Computed values

crystal; symmetry; method; energy above the hull (EAH) [meV per atom]; crystal binding energy relative to isolated atoms [eV atom⁻¹]; D(E_F) [per eV per atom]; unenhanced Sommerfeld coefficient γ [mJ/(mol K²)]; ρ [g/cm^3]
Ru2AlP; P4/mmm, tetragonal; DFT (r2SCAN); 87; 5.49; 0.16; 1.48; 8.49